Computed values

Compound	Symmetry	Case	Theory	Result
GdPdIn2	Cmcm	-	r2SCAN	E_above_hull 0.0 meV per atom; cohesive energy per atom 3.97 eV/atom; DOS at E_F 0.42 per eV per atom; Sommerfeld constant without mass enhancement 4.00 mJ/(mol K²); D_calc 9.19 g/cm³
RuNF2	P2_1/c, monoclinic	-	PET-MAD, harmonic, on a structure that the potential relaxed and DFT didn't	ω_upper/ω_lower of the lowest phonon gap (MLIP, 1 if none) 1.08; zero-point energy from a machine-learned potential 71.4 meV per atom; vibrational entropy at 298 K from a machine-learning potential 74.8 J/(mol K)
CaRh3Si7	R-3c, rhombohedral	-	r2SCAN	E_above_hull 15 meV per atom; cohesive energy per atom 5.26 eV/atom; DOS at E_F 0.23 per eV per atom; Sommerfeld constant without mass enhancement 6.1 mJ/(mol K²); D_calc 5.47 g/cm³
LaTh3N4	Cmmm, orthorhombic	element: Th	r2SCAN, harmonic	r2SCAN first phonon gap ω_top/ω_bottom (no gap = 1) 1.14; r2SCAN zero-point vibrational energy 39.9 meV per atom; r2SCAN vibrational entropy at 298 K 234.4 J/(mol K); centroid of the Th-projected phonon DOS calculated with r2SCAN 110 cm⁻¹; thorium mean force constant ⟨F⟩ calculated with r2SCAN 182 N/m; single-axis r.m.s. atomic displacement √⟨u²⟩ of Th at T = 0 K (r2SCAN meta-GGA) 0.027 Å